Q: What does vdW-DF3-opt2 give for AuGaS2 in I-42d?
A: The volume of the conventional unit cell (Z = 4) is 341.3 Å³.